DFT results

formula, symmetry, system, method, remark, result
CuTh2(PO4)3, C2/c, -, DFT (r2SCAN), -, bulk modulus B_0 115 GPa
triclinic LiNpVO6, "P-1, No. 2", 237Np Mössbauer spectrum, DFT (r2SCAN), -, mean IS (vs. NpAl2) -52 mm/s
tetragonal TaRhCoZn, "I-4m2, No. 119", "(100) surface plane, film thickness 8.0 Å", HSE12+SOC, -, WF 4.52 eV
V2PSe2, R-3m, -, r2SCAN+D3(BJ), doubtful: it includes the strain energy of another functional's geometry, E_form -0.71 eV atom⁻¹
rhombohedral Ag3AsSe3, "R3c, No. 161", -, DFT (r2SCAN), -, NLO coefficient d_powder 30.2 pm/V; maximum second-order NLO coefficient d for co-polarized fundamental and SH waves 45.8 pm/V; Miller's rule coefficient Δ 0.061 pm/V
triclinic EuNp(PO4)2, "P-1, No. 2", -, r2SCAN+U, -, magnetization M 0.83 Bohr magnetons per atom
monoclinic Zr6CN4O, "C2, No. 5", under biaxial strain of +1.5% in the (001) plane, PET-OMat-S (machine-learned potential), -, energy difference ΔE with respect to the unstrained lattice 6.259 meV per atom; ⟨σ_∥⟩ (tension positive) 5.397 GPa
monoclinic Na2MnSiO4, "Pc, No. 7", -, r2SCAN+U, -, vibrational Helmholtz energy A_vib at 50 K 71 meV per atom; vibrational Helmholtz energy A_vib at 100 K 69 meV per atom; vibrational Helmholtz energy A_vib at 200 K 59 meV per atom; vibrational Helmholtz energy A_vib at 298 K 42 meV per atom; vibrational Helmholtz energy A_vib at 600 K -45 meV per atom; vibrational Helmholtz energy A_vib at 1000 K -216 meV per atom
tetragonal CrSnRuO6, "P4_2nm, No. 102", -, r2SCAN+U, -, magnetization M 0.00 Bohr magnetons per atom
4H-SiC, "P6_3mc, No. 186", fluorine at an interstitial site adjacent to nitrogen at the carbon position (F_i–N_C), hybrid DFT (HSE06), -, "binding energy E_b (Fermi level at the valence band maximum, energy cost of separating the pair) -0.18 eV; binding energy E_b (Fermi level in the middle of the gap, energy cost of separating the pair) 0.88 eV; binding energy E_b (Fermi level at the conduction band minimum, energy cost of separating the pair) 0.88 eV; binding energy E_b (neutral pair from neutral constituents, energy cost of separating the pair) 4.02 eV"
trigonal AlBNP, "P3m1, No. 156", -, GLLB-SC, -, calculated minimum direct band gap 2.227 eV
Sm2Mn3Cu9P7, P-6, -, DFT (r2SCAN), -, reflectance (λ = 450 nm) 47 %; reflectance (λ = 550 nm) 50 %; reflectance (λ = 633 nm) 50 %; reflectance (λ = 650 nm) 50 %